At the r2SCAN+U shifted to the HSE06 gap level, PaMnKO₅ (C2/c, monoclinic) shows a calculated onset above band gap of 0.10 eV, an onset of direct absorption at 10 per μm of 3.19 eV, a direct absorption at 589 nm of 0.00 per μm and an efficiency of an ideal solar cell 0.5 μm thick by direct absorption of 17.2 %.

According to r2SCAN+rVV10 shifted to the HSE06 gap, Rb3NaAu2P2 (Pm) has a calculated onset above band gap of 0.27 eV, an onset of direct absorption at 10 per μm of 2.17 eV, a direct absorption at 589 nm of 6.6 per μm and an efficiency of an ideal solar cell 0.5 μm thick by direct absorption of 25.2 %.

According to r2SCAN+rVV10 shifted to the HSE06 gap, PuBaBr₄ (C2/c, monoclinic) has a calculated onset above band gap of 0.26 eV, an onset of direct absorption at 10 per μm of 2.39 eV, a direct absorption at 589 nm of 0.60 per μm and an efficiency of an ideal solar cell 0.5 μm thick by direct absorption of 14.6 %.

According to r2SCAN+rVV10 shifted to the HSE06 gap, Pb₃SrSe₄ (I4/mmm, tetragonal) has a calculated onset above band gap of 0.19 eV, an onset of direct absorption at 10 per μm of 2.01 eV, a direct absorption at 589 nm of 14 per μm and an efficiency of an ideal solar cell 0.5 μm thick by direct absorption of 27.5 %.

According to r2SCAN+rVV10 shifted to the HSE06 gap, InAgLa₂Se₅ (Pnma, orthorhombic) has a calculated onset above band gap of 0.14 eV, an onset of direct absorption at 10 per μm of 2.37 eV, a direct absorption at 589 nm of 5.0 per μm and an efficiency of an ideal solar cell 0.5 μm thick by direct absorption of 26.4 %.

According to r2SCAN+U shifted to the HSE06 gap, Fe₂OF₃ (Cm, monoclinic) has a calculated onset above band gap of 0.06 eV, an onset of direct absorption at 10 per μm of 2.98 eV, a direct absorption at 589 nm of 0.012 per μm and an efficiency of an ideal solar cell 0.5 μm thick by direct absorption of 17.4 %.

According to r2SCAN shifted to the HSE06 gap, NiLa₃SiS₇ (P1, triclinic) has a calculated onset above band gap of 0.03 eV, an onset of direct absorption at 10 per μm of 2.24 eV, a direct absorption at 589 nm of 0.00 per μm and an efficiency of an ideal solar cell 0.5 μm thick by direct absorption of 8.7 %.

According to r2SCAN+rVV10 shifted to the HSE06 gap, CuP₄S₃Br (Cmce, orthorhombic) has a calculated onset above band gap of 0.31 eV, an onset of direct absorption at 10 per μm of 3.72 eV, a direct absorption at 589 nm of 0.00 per μm and an efficiency of an ideal solar cell 0.5 μm thick by direct absorption of 5.0 %.

At the r2SCAN+U shifted to the HSE06 gap level, VNa₄O₄ (P-1, triclinic) shows a calculated onset above band gap of 0.22 eV, an onset of direct absorption at 10 per μm of 5.57 eV, a direct absorption at 589 nm of 0.00 per μm and an efficiency of an ideal solar cell 0.5 μm thick by direct absorption of 10.1 %.

At the r2SCAN+U shifted to the HSE06 gap level, BaYCo4O7 (Cc) shows a calculated onset above band gap of 0.05 eV, an onset of direct absorption at 10 per μm of 3.23 eV, a direct absorption at 589 nm of 3.0 per μm and an efficiency of an ideal solar cell 0.5 μm thick by direct absorption of 20.6 %.

According to r2SCAN+rVV10 shifted to the HSE06 gap, HfSe₂ (R-3m, rhombohedral) has a calculated onset above band gap of 1.20 eV, an onset of direct absorption at 10 per μm of 2.38 eV, a direct absorption at 589 nm of 0.00 per μm and an efficiency of an ideal solar cell 0.5 μm thick by direct absorption of 6.5 %.

According to r2SCAN+rVV10 shifted to the HSE06 gap, Tb₂Tl₃SbSe₆ (C2/m, monoclinic) (remark: 4f levels left out) has a calculated onset above band gap of 0.77 eV, an onset of direct absorption at 10 per μm of 2.12 eV, a direct absorption at 589 nm of 9.5 per μm and an efficiency of an ideal solar cell 0.5 μm thick by direct absorption of 13.3 %.

At the r2SCAN+rVV10 shifted to the HSE06 gap level, Sn₂Rb₂SeS₂ (C2/m, monoclinic) shows a calculated onset above band gap of 0.23 eV, an onset of direct absorption at 10 per μm of 1.82 eV, a direct absorption at 589 nm of 18 per μm and an efficiency of an ideal solar cell 0.5 μm thick by direct absorption of 23.0 %.

According to r2SCAN shifted to the HSE06 gap, Sr₄GaCN₅ (P2₁/c, monoclinic) has a calculated onset above band gap of 0.58 eV, an onset of direct absorption at 10 per μm of 3.57 eV, a direct absorption at 589 nm of 0.00 per μm and an efficiency of an ideal solar cell 0.5 μm thick by direct absorption of 5.2 %.

According to r2SCAN shifted to the HSE06 gap, NaC₃O₃ (Fddd, orthorhombic) has a calculated onset above band gap of 0.19 eV, an onset of direct absorption at 10 per μm of 1.65 eV, a direct absorption at 589 nm of 57 per μm and an efficiency of an ideal solar cell 0.5 μm thick by direct absorption of 25.6 %.

At the r2SCAN shifted to the HSE06 gap level, Ga₃Fr (I-4m2, tetragonal) shows a calculated onset above band gap of 0.25 eV, an onset of direct absorption at 10 per μm of 0.85 eV, a direct absorption at 589 nm of 58 per μm and an efficiency of an ideal solar cell 0.5 μm thick by direct absorption of 7.2 %.

According to r2SCAN shifted to the HSE06 gap, CuBaSeF (P4/nmm, tetragonal) has a calculated onset above band gap of 0.28 eV, an onset of direct absorption at 10 per μm of 3.37 eV, a direct absorption at 589 nm of 0.00 per μm and an efficiency of an ideal solar cell 0.5 μm thick by direct absorption of 7.0 %.

According to r2SCAN shifted to the HSE06 gap, Mo₂Ba₅N₇ (P-1, triclinic) has a calculated onset above band gap of 0.13 eV, an onset of direct absorption at 10 per μm of 3.25 eV, a direct absorption at 589 nm of 1.8 per μm and an efficiency of an ideal solar cell 0.5 μm thick by direct absorption of 23.3 %.

According to r2SCAN shifted to the HSE06 gap, Sr4TiRuO8 (Cmmm) has a calculated onset above band gap of 1.43 eV, an onset of direct absorption at 10 per μm of 3.67 eV, a direct absorption at 589 nm of 0.012 per μm and an efficiency of an ideal solar cell 0.5 μm thick by direct absorption of 3.0 %.

According to r2SCAN+U shifted to the HSE06 gap, VNb₄MgO₁₂ (P1, triclinic) has a calculated onset above band gap of 0.07 eV, an onset of direct absorption at 10 per μm of 2.02 eV, a direct absorption at 589 nm of 12 per μm and an efficiency of an ideal solar cell 0.5 μm thick by direct absorption of 26.9 %.

At the r2SCAN+rVV10 shifted to the HSE06 gap level, PbLiFrS₂ (C2/m, monoclinic) shows a calculated onset above band gap of 0.11 eV, an onset of direct absorption at 10 per μm of 3.40 eV, a direct absorption at 589 nm of 0.00 per μm and an efficiency of an ideal solar cell 0.5 μm thick by direct absorption of 10.2 %.

According to r2SCAN shifted to the HSE06 gap, K2Hg2TeO6 (C2/m) has a calculated onset above band gap of 0.63 eV, an onset of direct absorption at 10 per μm of 3.89 eV, a direct absorption at 589 nm of 0.065 per μm and an efficiency of an ideal solar cell 0.5 μm thick by direct absorption of 8.5 %.

At the r2SCAN shifted to the HSE06 gap + SOC level, Ag3BiSe3 (R3c) shows a calculated onset above band gap of 0.71 eV, an onset of direct absorption at 10 per μm of 1.93 eV, a direct absorption at 589 nm of 24 per μm and an efficiency of an ideal solar cell 0.5 μm thick by direct absorption of 12.7 %.

According to r2SCAN+rVV10 shifted to the HSE06 gap, CuCeFrS₃ (Cmcm, orthorhombic) has a calculated onset above band gap of 0.18 eV, an onset of direct absorption at 10 per μm of 2.24 eV, a direct absorption at 589 nm of 4.8 per μm and an efficiency of an ideal solar cell 0.5 μm thick by direct absorption of 20.9 %.